First-principles data

Formula & Space group & Functional & Reflectance trough wavelength [nm] & R at the reflectance dip [%] \\
\hline
rhombohedral InRu$_{4}$Sc$_{3}$ & R$\bar{3}$m, rhombohedral & r²SCAN & 630 & 35 \\
tetragonal Al$_{4}$Au$_{3}$Ca$_{2}$In & P$\bar{4}$m2, tetragonal & r²SCAN & 400 & 47 \\
cubic Ag$_{2}$O$_{7}$Ta$_{2}$ & Fd$\bar{3}$m, cubic & r²SCAN & 620 & 7 \\
Sc3Ru2PdIn3 & P-62m & r²SCAN & 420 & 48 \\
Ti3Rh2Au & P4/mmm & r²SCAN & 440 & 46 \\
Ca2ScHfBi4 & P2/m & r2SCAN+rVV10 & 460 & 32 \\
tetragonal FeHoSi & P4/nmm, tetragonal & r²SCAN & 420 & 37 \\
ZrPd9Sn2 & P4/mmm & r²SCAN & 620 & 60 \\
cubic InPdPtTi & F$\bar{4}$3m, cubic & r²SCAN & 440 & 37 \\
CaAl3Ge & I4mm & r²SCAN & 690 & 53 \\
tetragonal AuRh$_{2}$Y & P4/mmm, tetragonal & r²SCAN & 560 & 47 \\
Ag3Au & I4/mmm & r²SCAN & 400 & 26 \\
tetragonal Cu$_{2}$La$_{2}$Sr & P4/mbm, tetragonal & r²SCAN & 390 & 35 \\
tetragonal AuIrSc$_{2}$ & P4/mmm, tetragonal & r²SCAN & 400 & 30 \\
rhombohedral Ag$_{4}$CuS$_{2}$ & R$\bar{3}$m, rhombohedral & r²SCAN & 490 & 24 \\
SrEuMnO4 & I4mm & r2SCAN+U & 580 & 11 \\
tetragonal ErPt$_{2}$Si$_{2}$ & P4/nmm, tetragonal & r²SCAN & 450 & 36 \\
tetragonal Fe$_{2}$PdTa & P4/mmm, tetragonal & r²SCAN & 400 & 56 \\
orthorhombic HfMoNb$_{2}$ & Immm, orthorhombic & r²SCAN & 420 & 51 \\
orthorhombic B$_{24}$LaY$_{3}$ & Cmmm, orthorhombic & r²SCAN & 620 & 6 \\
orthorhombic Ca$_{6}$MgZn$_{5}$ & Cmmm, orthorhombic & r²SCAN & 690 & 48 \\
PtAlO2 & P63/mmc & r²SCAN & 560 & 28 \\
CaScSb & I4/mmm & r2SCAN+rVV10 & 670 & 24 \\
Ti4NbN5 & C2/m & r²SCAN & 400 & 15 \\